First-principles data

YLuAl2O6 [P-3m1] was studied in MACE-MPA-0 (machine-learned potential), where its volume of the conventional unit cell equals 117.3 Å³, its number of formula units Z equals 1 and its volume per atom equals 11.73 Å³.

SnBiCl5 [P21, #4] was studied in r2SCAN+rVV10, where its unit-cell volume (14 atoms) equals 367.2 Å³.

Within r2SCAN+rVV10, MoHfSb4 [Cm, #8] is found to have a unit cell volume of 274.3 Å³ and a number of formula units Z of 2.

Within MACE-MPA-0 (machine-learned potential), CdInS2Cl [P2/m] is found to have a volume of the conventional unit cell (5 atoms) of 125.7 Å³.

CPb3 [P-4m2, #115] was studied in PET-MAD-S 1.6 (machine-learned potential), where its unit cell volume equals 110.8 Å³ and its number of formula units Z equals 1.

Within r2SCAN, Al2Ta3Ti3C4 [P3m1, #156] is found to have a cell volume V (Z = 1) of 155.8 Å³ and a volume per atom of 12.98 Å³.

Within LDA, VBC [P-6m2] is found to have a conventional cell volume of 21.89 Å³ and a number of atoms in the cell of 3.

Within MACE-MPA-0 (machine-learned potential), KScNb2O6 [P4/mmm] is found to have a unit-cell volume of 130.1 Å³ and a number of atoms in the cell of 10.